DFT results

crystal	symmetry	theory	result
Li2PtPb	Fm-3m	r²SCAN	cell volume 253.8 Å³; number of atoms in the cell 16
InTi4N5	P-3m1	r²SCAN	cell volume 900.8 Å³; number of atoms in the cell 80
Ce3Nd4SmN8	#166	r²SCAN	cell volume (hexagonal axes, Z = 3) 798.2 Å³; volume per atom 16.63 Å³
NbMo3	#71	MACE-MPA-0 (machine-learned potential)	cell volume 260.8 Å³; number of formula units Z 4
bcc Mo	-	LDA	cell volume 30.11 Å³; number of atoms in the cell 2
VS2	#186	BEEF-vdW	cell volume (Z = 2) 112.0 Å³
AuZn2	#139	PBEsol	cell volume 89.84 Å³; number of atoms in the cell 6; volume per atom 14.97 Å³
ZrGe11N16	Pm	r2SCANh	cell volume (28 atoms) 353.1 Å³; volume per atom 12.61 Å³
InGa2BSb4	Pm	MACE-MPA-0 (machine-learned potential)	cell volume (8 atoms) 226.3 Å³
KMnFeAs2	#131	r²SCAN	cell volume (Z = 2) 227.5 Å³; volume per atom 22.75 Å³
Zr2GeSiO8	#35	rigid-ion Morse (force field)	cell volume 258.8 Å³; number of atoms in the cell 24
ScMnGe	#139	r²SCAN	cell volume 214.6 Å³; number of atoms in the cell 12; volume per atom 17.88 Å³
ZrMoC2	R3m	HSE12s	cell volume (hexagonal axes) 136.7 Å³; number of atoms in the cell 12
BaMnSbF	P4/nmm	r2SCAN+rVV10	cell volume 193.4 Å³; number of formula units Z 2
KNaMg2P2	P4mm	BEEF-vdW	cell volume (6 atoms) 142.5 Å³
YAlSi	#129	rev-vdW-DF2	cell volume 116.5 Å³; number of formula units Z 2